Within r²SCAN, ordered Hf0.25Ti0.75N [Cmmm, #65] is found to have a root mean square displacement (RMSD) of Hf along the crystallographic a axis at 298 K of 0.050 Å, a root-mean-square displacement of hafnium atoms along b at 298 K of 0.054 Å, a √⟨u_c²⟩ of Hf at 298 K of 0.046 Å, a root mean square displacement (RMSD) of Ti along the crystallographic a axis at 298 K of 0.062 Å, a root-mean-square displacement of titanium atoms along b at 298 K of 0.063 Å and a √⟨u_c²⟩ of Ti at 298 K of 0.063 Å. mercury tungsten oxide (HgWO4) [C2/c, #15] was studied in r²SCAN, where its root mean square displacement (RMSD) of Hg along the crystallographic a axis at 298 K equals 0.081 Å, its root-mean-square displacement of mercury atoms along b at 298 K equals 0.113 Å, its √⟨u_c²⟩ of Hg at 298 K equals 0.098 Å, its root mean square displacement (RMSD) of W along the crystallographic a axis at 298 K equals 0.077 Å, its root-mean-square displacement of tungsten atoms along b at 298 K equals 0.080 Å and its √⟨u_c²⟩ of W at 298 K equals 0.072 Å. strontium gallium selenide (SrGa2Se4) [Cccm, #66] was studied in r2SCAN+rVV10, where its root mean square displacement (RMSD) of Se along the crystallographic a axis at 298 K equals 0.101 Å, its root-mean-square displacement of selenium atoms along b at 298 K equals 0.109 Å and its √⟨u_c²⟩ of Se at 298 K equals 0.107 Å. tantalum sulfide (Ta2S) [Pbcm, #57] was studied in r²SCAN, where its root mean square displacement (RMSD) of Ta along the crystallographic a axis at 298 K equals 0.056 Å, its root-mean-square displacement of tantalum atoms along b at 298 K equals 0.061 Å, its √⟨u_c²⟩ of Ta at 298 K equals 0.062 Å, its root mean square displacement (RMSD) of S along the crystallographic a axis at 298 K equals 0.065 Å, its root-mean-square displacement of sulfur atoms along b at 298 K equals 0.074 Å and its √⟨u_c²⟩ of S at 298 K equals 0.072 Å. Within r2SCAN+rVV10, tantalum selenide (TaSe3) [P2_1/m, #11] is found to have a root mean square displacement (RMSD) of Ta along the crystallographic a axis at 298 K of 0.079 Å, a root-mean-square displacement of tantalum atoms along b at 298 K of 0.069 Å, a √⟨u_c²⟩ of Ta at 298 K of 0.077 Å, a root mean square displacement (RMSD) of Se along the crystallographic a axis at 298 K of 0.088 Å, a root-mean-square displacement of selenium atoms along b at 298 K of 0.079 Å and a √⟨u_c²⟩ of Se at 298 K of 0.089 Å. Y5Ni2Bi intermetallic [I4/mcm, #140] was studied in r²SCAN, where its √⟨u_c²⟩ of Y at 298 K equals 0.109 Å, its u_rms of Y perpendicular to c at 298 K equals 0.130 Å, its √⟨u_c²⟩ of Ni at 298 K equals 0.109 Å, its u_rms of Ni perpendicular to c at 298 K equals 0.124 Å, its √⟨u_c²⟩ of Bi at 298 K equals 0.092 Å and its u_rms of Bi perpendicular to c at 298 K equals 0.108 Å. Within r²SCAN, yttrium bismuth iridium oxide (Y2BiIrO8) [Cmmm, #65] is found to have a root mean square displacement (RMSD) of Ir along the crystallographic a axis at 298 K of 0.057 Å, a root-mean-square displacement of iridium atoms along b at 298 K of 0.056 Å, a √⟨u_c²⟩ of Ir at 298 K of 0.049 Å, a root mean square displacement (RMSD) of O along the crystallographic a axis at 298 K of 0.089 Å, a root-mean-square displacement of oxygen atoms along b at 298 K of 0.100 Å and a √⟨u_c²⟩ of O at 298 K of 0.077 Å. Within r²SCAN, La3MgAlS7 [P63] is found to have a √⟨u_c²⟩ of S at 298 K of 0.096 Å and a u_rms of S perpendicular to c at 298 K of 0.092 Å.